Calculated properties

SiO2 (space group I4_1/amd, No. 141) by r²SCAN => volume of the conventional unit cell (12 atoms) 102.4 Å³